Crystal & Space group & System & Method & Remark & Result & observed \\
\hline
ZrS3 & P2_1/m, no. 11 & - & PET-OMat-S+D3(BJ) (machine-learned potential) & - & lowest zone-center optical phonon frequency (negative if imaginary) 74.83 cm⁻¹ & - \\
SrMgAg2In2 & P-3m1, no. 164 & [1-100]–[0001] shear strain: +4.5% & r2SCAN meta-GGA & - & lowest zone-center optical phonon frequency (negative if imaginary) 49.88 cm⁻¹ & - \\
dehydroxylated pyrophyllite (Al2Si4O11) & - & -1.5% uniaxial strain parallel to [010] & HSE06+D3(BJ) & - & lowest zone-center optical phonon frequency (negative if imaginary) 60.32 cm⁻¹ & - \\
As4Se5 & P2_1/m, no. 11 & - & rVV10 & - & lowest zone-center optical phonon frequency (negative if imaginary) 17.78 cm⁻¹ & - \\
HfPd3 & Pm-3m, no. 221 & - & r2SCAN meta-GGA & - & lowest zone-center optical phonon frequency (negative if imaginary) 110.1 cm⁻¹ & - \\
CaPtAl & P-62m, no. 189 & - & DFT (PBEsol) & - & lowest zone-center optical phonon frequency (negative if imaginary) 76.73 cm⁻¹; e-ph resistivity at 300 K (I ∥ ab) 21.51 uOhm cm; phonon-limited resistivity along the c axis at 300 K 29.53 uOhm cm; electron-phonon coupling strength λ 0.300; electron mean free path at 300 K 9.007 nm & - \\
Y2Co4AlGa3 & Amm2, no. 38 & - & HSE06 hybrid DFT & - & lowest zone-center optical phonon frequency (negative if imaginary) 87.38 cm⁻¹ & - \\
BNbO4 & F-43m, no. 216 & - & BLYP & - & lowest zone-center optical phonon frequency (negative if imaginary) 51.77 cm⁻¹ & - \\
cubic ZrAl3 & - & fixed ZrPt3 cell & DFT (PBEsol) & - & lowest zone-center optical phonon frequency (negative if imaginary) 234.8 cm⁻¹ & - \\
Li6YLuAs4 & C2/m, no. 12 & biaxially strained by +3% in the (100) plane, cell otherwise fixed & r2SCAN meta-GGA & - & lowest zone-center optical phonon frequency (negative if imaginary) 73.42 cm⁻¹ & - \\
AgBiF4 & I41/amd & - & CAM-B3LYP & - & lowest zone-center optical phonon frequency (negative if imaginary) -29.62 cm⁻¹ & - \\
AgF & P63/mmc & -2.4% biaxial strain in the (0001) plane & HSE06 hybrid DFT & doubtful: it relaxed to a cell whose proportions differ from the given one's by over 8% & lowest zone-center optical phonon frequency (negative if imaginary) 59.79 cm⁻¹ & - \\
Zn7P & Fm-3m, no. 225 & - & DFT (PBEsol) & - & lowest zone-center optical phonon frequency (negative if imaginary) 21.49 cm⁻¹ & - \\
MoPt2-type VPt2 & Immm & -2.25% biaxial strain in the (010) plane & HSE06 hybrid DFT & - & lowest zone-center optical phonon frequency (negative if imaginary) 111.0 cm⁻¹ & - \\
HfPdGe & P63mc & - & PET-MAD-S 1.6 (machine-learned potential) & - & lowest zone-center optical phonon frequency (negative if imaginary) 97.18 cm⁻¹ & - \\
BaHOBr & P6_3mc, no. 186 & - & r²SCAN+D3(BJ) & - & lowest zone-center optical phonon frequency (negative if imaginary) 24.52 cm⁻¹; ⟨ε_∞⟩ 2.869; n_∞ (orientational average) 1.694; double refraction (n_e − n_o) 0.003 & - \\
beta-Ga2O3 & C2/m, no. 12 & -1% uniaxial strain parallel to [010] & DFT (PBEsol) & - & lowest zone-center optical phonon frequency (negative if imaginary) 106.4 cm⁻¹; mean κ_lat (T = 300 K) 17.77 W/mK; κ_l,avg (300 K, no isotope scattering) 17.95 W/mK & unstrained Ga2O3 (β, C2/m): thermal conductivity = 21 W/(m K) \\
CaIr2SiPb & I4mm, no. 107 & - & HSE06 hybrid DFT & - & lowest zone-center optical phonon frequency (negative if imaginary) 100.9 cm⁻¹ & - \\
Ta2Si & P-3m1, no. 164 & - & r2SCAN meta-GGA & - & lowest zone-center optical phonon frequency (negative if imaginary) 117.6 cm⁻¹ & - \\
Nb4TiCN4 & P-6m2 & - & PET-OMat-S (machine-learned potential) & - & lowest zone-center optical phonon frequency (negative if imaginary) 97.26 cm⁻¹ & - \\
TiRhCoZn & F-43m, no. 216 & at 20 GPa & HSE06 hybrid DFT & - & lowest zone-center optical phonon frequency (negative if imaginary) 265.2 cm⁻¹ & - \\
CaC2-type YC2 & - & (001) in-plane biaxial strain of -1% & HSE06 hybrid DFT & - & lowest zone-center optical phonon frequency (negative if imaginary) 349.3 cm⁻¹ & - \\
In2Ga2PSb3 & R3m & - & MACE-MPA-0 (machine-learned potential) & - & lowest zone-center optical phonon frequency (negative if imaginary) 31.00 cm⁻¹ & - \\
AgHS & Aem2, no. 39 & (100) in-plane biaxial strain of +1.5% & rVV10 & - & lowest zone-center optical phonon frequency (negative if imaginary) 45.32 cm⁻¹ & - \\
ordered Si0.5Ge0.5 & P2_1, no. 4 & - & DFT (PBEsol) & - & lowest zone-center optical phonon frequency (negative if imaginary) 62.84 cm⁻¹ & - \\
chalcopyrite-type ZnSiP2 & - & at 10 GPa & r2SCAN meta-GGA & - & lowest zone-center optical phonon frequency (negative if imaginary) 98.89 cm⁻¹; ⟨ε_∞⟩ 9.500; n_∞ (orientational average) 3.082 & ZnSiP2 (I-42d) at ambient pressure: electronic permittivity = 9.68 (along c, 300 K, infrared reflectivity), refractive index = 3.06 (at 900 nm, in the basal plane, 300 K) \\
IrCoNi2Si2 & P4mm, no. 99 & fixed IrPdNi2Si2 cell & DFT (PBEsol) & - & lowest zone-center optical phonon frequency (negative if imaginary) 84.73 cm⁻¹ & - \\
B20 PtAl & P2_13, no. 198 & [110]–[001] shear strain: +0.75% & r2SCAN meta-GGA & - & lowest zone-center optical phonon frequency (negative if imaginary) 98.17 cm⁻¹ & - \\
Ti2Cr & Cmcm, no. 63 & at 2 GPa & HSE06 hybrid DFT & - & lowest zone-center optical phonon frequency (negative if imaginary) 103.1 cm⁻¹ & - \\
MgMn2Au3 & P4/mmm, no. 123 & - & r2SCAN meta-GGA & not the ground state & lowest zone-center optical phonon frequency (negative if imaginary) 58.44 cm⁻¹ & - \\
hexagonal diamond Si & P63/mmc & -1% uniaxial strain along [0001] & GFN1-xTB (tight binding) & - & lowest zone-center optical phonon frequency (negative if imaginary) 87.06 cm⁻¹ & - \\
Y3Pd2Ga & P4/mmm, no. 123 & - & PET-OMat-S (machine-learned potential) & - & lowest zone-center optical phonon frequency (negative if imaginary) 61.39 cm⁻¹ & - \\